DFT results

Compound & Space group & System & Theory & Result \\
\hline
In₆LuO₂Sc & Fm3̄m & same cell size and shape as Y₆LuScO₂ & rMS-RPBEl & density of states within about 0.2 eV of the Fermi energy 0.764 states/eV per atom \\
Fd-3m MgIn2S4(100) on P-31m BaSb2O6(10-11), fit 2 & - & - & r²SCAN+rVV10 with HSE06 band edges & valence band lineup (MgIn₂S₄ measured from BaSb₂O₆) 2.42 eV; conduction band lineup (MgIn₂S₄ measured from BaSb₂O₆) 0.286 eV \\
Mg₂O₈SnTa₂ & C2/c & - & DFT (r2SCAN) & mean Bader charge on magnesium atoms 1.76 e; mean Bader charge on tin atoms 1.58 e; mean Bader charge on tantalum atoms 2.96 e; mean Bader charge on oxygen atoms -1.38 e \\
YCr0.5Mn0.5O3 & Pnma & random alloy & hybrid DFT (HSE06) & calculated bandgap 1.88 eV \\